Compound, Space group, measured, Functional, Result
K2UTiTe4, P2/m, -, r²SCAN+rVV10, energy above hull 14 meV/atom; cohesive energy 3.98 eV/atom; density 5.45 g/cm³; formation energy with spin-orbit coupling -1.123 eV/atom
CuCoBrCl3, #1, -, r²SCAN+U+rVV10, energy above hull 96 meV/atom; density 3.41 g/cm³
HfMo2O8, P-3m1, -, r²SCAN+rVV10, energy above hull 27 meV/atom; cohesive energy 6.32 eV/atom; density 4.91 g/cm³; formation energy with spin-orbit coupling -2.552 eV/atom
Ba2SrCaS4, #10, -, r²SCAN+rVV10, energy above hull 39 meV/atom; cohesive energy 5.04 eV/atom; density 3.84 g/cm³
TlOH (thallous hydroxide), #4, "TlOH (phase not stated): density 7.44 g/cm³ (298 K), formation enthalpy -239 kJ/mol (298 K)", r²SCAN+rVV10, energy above hull 0.0 meV/atom; cohesive energy 3.40 eV/atom; density 7.68 g/cm³; formation energy with spin-orbit coupling -0.844 eV/atom
BaAg2MnV2O8, #147, -, r²SCAN+U, energy above hull 8 meV/atom; density 5.43 g/cm³
Cu2CdSiS4, #31, "density 4.258 g/cm³ (wurtz-stannite, 300 K, X-ray)", r²SCAN, energy above hull 0.0 meV/atom; cohesive energy 3.81 eV/atom; density 4.30 g/cm³
TaO2I, #63, -, r²SCAN+rVV10, energy above hull 0.0 meV/atom; cohesive energy 6.25 eV/atom; density 7.41 g/cm³; formation energy with spin-orbit coupling -2.365 eV/atom